Calculated properties

When a Li dopant on a Zn site (Li_{Zn}) in ZnSiAsP in #24 is calculated with HSE06, the transition level above valence band (0/-1) is 0.04 eV and the transition level below conduction band (0/-1) is 1.78 eV.
When a Ta dopant on a Sc site (Ta_{Sc}) (site 1 of 2) in cubic Sc2O3 in #206 (1/16 substitution) is calculated with PBEsol, the largest spin moment on one atom is 0.573 μB.
We ran r2SCAN on La2Pt4Zn3Ga in #115 and found that its electrons per atom (filled shells, La 5d) is 2.2, its band centre from the Fermi level (filled shells, La 5d) is -2.95 eV, its electrons per atom (filled shells, La 4f) is 0.2, its band centre from the Fermi level (filled shells, La 4f) is -2.22 eV, its electrons per atom (filled shells, Pt 5d) is 9.1 and its band centre from the Fermi level (filled shells, Pt 5d) is -3.46 eV.
We ran r2SCAN+rVV10 on C16H11BrI2Te in P-1 and found that its energy above hull is 197 meV/atom, its cohesive energy is 4.97 eV/atom, its density is 2.61 g/cm³ and its formation energy with spin-orbit coupling is 0.058 eV/atom.
We ran r2SCAN+U shifted to the HSE06 gap on Ba3FeO4 in #167 and found that its onset of direct absorption at 1 per μm is 3.54 eV, its calculated onset above band gap is 0.23 eV, its onset of direct absorption at 10 per μm is 3.88 eV, its direct absorption at 589 nm is 0.00 per μm and its efficiency of an ideal solar cell 0.5 μm thick by direct absorption is 1.2 %.
When MgZrSb in Pnma is calculated with r2SCAN (remark: the magnetic order is undecided), the net moment is 0.24 μB/atom.
We ran r2SCAN on Sc7RhCl12 in #148 and found that its states at the Fermi level per eV per atom of its element (Sc 3d) is 0.44, its states at the Fermi level per eV per atom of its element (Rh 4d) is 0.019 and its states at the Fermi level per eV per atom of its element (Cl 3p) is 0.020.
When Ca2Rh5InGe2 in #127 is calculated with r2SCAN, the mean Bader basin volume (Ca) is 12.4 Å³, the mean Bader basin volume (Rh) is 20.2 Å³, the mean Bader basin volume (In) is 17.9 Å³ and the mean Bader basin volume (Ge) is 13.6 Å³.
When MnSi2 in P4/mmm is calculated with time-dependent r2SCAN, the main peak of electron energy loss by TDDFT is 21.1 eV.
When BaSrAuN in #63 is calculated with r2SCAN, the bulk modulus is 46 GPa.
When Fe12GaSi3 in #166 is calculated with r2SCAN, the volume is 11.4 Å³/atom.
We ran r2SCAN+rVV10 on Pb2Ac2O7 in #227 and found that its bulk modulus is 142 GPa.